Computed values

Compound & Symmetry & Theory & Magnetic moment [μB/formula unit] \\
\hline
cubic HfIr$_{2}$Zn & Fm$\bar{3}$m, no. 225 & r2SCAN & 0.00 \\